EAM (force field) gives AlAg2 (P4/nmm, #129) a unit cell volume (Z = 2) of 101.0 Å³ and a volume per atom of 16.84 Å³.
r2SCAN gives SrCa(O2)2 (P4/mmm) a conventional cell volume of 77.94 Å³ and a number of formula units Z of 1.
r2SCAN predicts that RbScC2O6 (C2/c, #15) has a unit cell volume (40 atoms) of 533.2 Å³ and a volume per atom of 13.33 Å³.
r2SCAN predicts that ZnCdS2 (P3m1, #156) has a unit cell volume of 89.62 Å³ and a number of formula units Z of 1.
r2SCAN predicts that Cs2H4AsPO8 (C2) has a conventional cell volume of 490.6 Å³, a number of formula units Z of 2 and a volume per atom of 15.33 Å³.
PBE predicts that La2Pb3Br12 (P-3, #147) has a unit cell volume (Z = 1) of 541.3 Å³.
PET-OMat-S (machine-learned potential) predicts that Al2SbAs (Pmn21, #31) has a unit cell volume of 213.4 Å³ and a number of atoms in the cell of 8.
PBEsol predicts that LiRbGeF6 (P312, #149) has a conventional cell volume (Z = 1) of 140.1 Å³.